Calculated properties

YTi2Ga2 (I4/mmm) by r2SCAN => fractional change in magnetic moment per fractional change in volume 1.16, bulk modulus under hydrostatic loading 91.0 GPa
Zn2HgS3(110) (P2_1), d_slab = 3.8 Å by HSE06 => mean nearest-neighbour distance 2.290 Å, film thickness t from the outermost nuclear positions 3.127 Å, shortest interatomic distance d_min 2.255 Å
CaGe2VO6 (C2/c) by HSE06 => theoretical smallest direct gap 1.59 eV
CuCo3Y3 (Cmcm) by r2SCAN => electronic DOS at the Fermi energy 0.33 per eV per atom